At the DFT-r2SCAN level, pyrite-type germanium(IV) oxide shows a conventional cell volume (Z = 4) of 103.9 Å³.
According to DFT-PBEsol, Sr₃NiO₄ (space group R3̄c, no. 167) has a volume of the conventional unit cell (hexagonal axes, Z = 6) of 728.3 Å³.
At the PET-OMat-S (machine-learned potential) level, In₅Al₃As₂Sb₆ (space group Pm, no. 6) shows a cell volume V of 514.6 Å³, a number of formula units Z of 1 and a volume per atom of 32.16 Å³.
At the DFT-PBEsol level, Y₂ZnAl (space group Immm, no. 71) shows a unit cell volume (Z = 2) of 179.1 Å³.
At the DFT-r2SCAN level, Mg₄Au₅Zn (space group P4/mmm, no. 123) shows a cell volume of 171.0 Å³ and a number of atoms in the cell of 10.
At the DFT-HSE06 level, calcium magnesium dioxide (space group P4/nmm, no. 129) shows a conventional cell volume of 101.5 Å³, a number of formula units Z of 2 and a volume per atom of 12.69 Å³.
At the DFT-PBEsol level, RhCo3 (space group P-6m2) shows a unit cell volume of 45.57 Å³ and a number of atoms in the cell of 4.
At the DFT-r2SCAN level, Ti₅PtB₈ (space group P6̄m2, no. 187) shows a cell volume (Z = 1) of 134.4 Å³ and a volume per atom of 9.600 Å³.